Simulation summary

DFT (r2SCAN) predicts that Sc2Pt3Si2 (scandium platinum silicide) (#55) has a magnetic moment of 0.00 μB per formula unit.

hybrid DFT (HSE06) predicts that Bi3RuFe2O9 (bismuth ruthenium iron oxide) (#12) (remark: another spin order may be lower) has a total magnetic moment of 11.00 μB per formula unit.

DFT (r2SCAN) gives BaAuF5 (Cmme) a total spin moment of 0.00 μB/formula unit.

DFT (LDA) gives NaMgRhH6 (sodium magnesium rhodium hydride) (#216) a magnetic moment of 0.00 μB/formula unit.

r²SCAN+U gives CoMnFeO4 (P4122) a total magnetic moment of 6.00 μB per formula unit.

hybrid DFT (HSE06) gives Mg30CdZnO32 (magnesium cadmium zinc oxide) (#123) a net magnetic moment of 0.00 μB/formula unit.

AM05 predicts that tetragonal MoO2 has a magnetic moment per formula unit of 1.89 μB.

DFT (LDA) gives TiP (titanium phosphide) (#187) a total magnetic moment of 0.40 μB per formula unit.

r²SCAN+U gives TlPuF4 (thallium plutonium fluoride) (#123) a magnetic moment of 0.00 μB/formula unit.

DFT (r2SCAN) predicts that BaFeN3 (Cmcm) has a total magnetic moment of 0.00 μB/formula unit.

DFT (r2SCAN) gives TiTa3V3Cr5 (Pm) a net magnetic moment of 0.00 μB per formula unit.

DFT (r2SCAN) gives Cr3AlC (Pm-3m) a net magnetic moment of 7.0 μB/formula unit.

DFT (PBEsol) gives Ag2MnAlS4 (silver manganese aluminum sulfide) (#5) (remark: another spin order may be lower) a net moment per formula unit of 4.0 μB.

DFT (r2SCAN) predicts that Ag2MgSe2 (silver magnesium selenide) (#111) has a net magnetic moment per f.u. of 0.00 Bohr magnetons.

r²SCAN+rVV10 gives In2Sn2S5 (indium tin sulfide) (#26) a net magnetic moment per f.u. of 0.00 Bohr magnetons.

PBEsol+SOC predicts that NaGdO2 (sodium gadolinium oxide) (#166) (remark: other calculations of this phase find no net moment) has a magnetic moment per formula unit of 6.95 μB.

DFT (r2SCAN) predicts that the Ti-Ni-Be compound Ti5Ni2Be11 (#166) has a total spin moment of 4.67 μB per formula unit.

r²SCAN+U gives KU4O9(OH)3 (R3) a magnetic moment of 0.00 μB per formula unit.

DFT (r2SCAN) predicts that epsilon-FeSi-type NiSi has a total magnetic moment of 0.00 μB/formula unit.

r²SCAN+U gives MnV2O7 (manganese vanadium oxide) (#4) a magnetic moment of 0.00 μB per formula unit.

DFT (r2SCAN) predicts that La2ScZrN4 (lanthanum scandium zirconium nitride) (#74) has a total magnetic moment of 0.00 μB per formula unit.

DFT (r2SCAN) gives the Zr-V-Co compound Zr2VCo2 (#71) a magnetic moment per formula unit of 0.00 μB.

rSCAN predicts that LiMn2Te4 (Fd-3m) (remark: another spin order may be lower) has a net moment of 7.00 μB/formula unit.

DFT (r2SCAN) gives Fe6GeSi (#123) a magnetic moment of 14.4 μB/formula unit.

r²SCAN+rVV10 predicts that Ta5S8 (P312) has a total magnetic moment of 0.00 μB/formula unit.

DFT (r2SCAN) predicts that the Li-Au compound Li8Au (#139) has a total spin moment of 0.00 μB per formula unit.

DFT (r2SCAN) gives FeRuO3F2 (C2) a magnetic moment of 0.00 μB/formula unit.

DFT (r2SCAN) gives Ti2MoCu (Fm-3m) a magnetic moment per formula unit of 0.00 μB.

r²SCAN+rVV10 predicts that Li5TiP3 (lithium titanium phosphide) (#12) has a total spin moment of 0.00 μB per formula unit.

DFT (PBEsol) predicts that the Sr-Pt compound Sr2Pt (#166) has a net moment per formula unit of 0.00 μB.

r²SCAN+U predicts that Y7GaCr8Te8O48 (#2) has a net magnetic moment of 0.00 μB per formula unit.

DFT (r2SCAN) predicts that ZrMoC2 (zirconium molybdenum carbide) (#166) has a magnetic moment of 0.00 μB/formula unit.